[PBEsol] MnCr3Te4 in P-42m (remark: doubtful): magnetocrystalline anisotropy per atom (positive favours an easy axis over an easy plane) = -0.038 meV/atom, MAE density (easy axis if positive) = -0.238 MJ/m³
[PBEsol] ScMnAu2 in P4/mmm (remark: not the ground state; doubtful): magnetocrystalline anisotropy per atom (positive favours an easy axis over an easy plane) = 0.246 meV/atom, MAE density (easy axis if positive) = 2.298 MJ/m³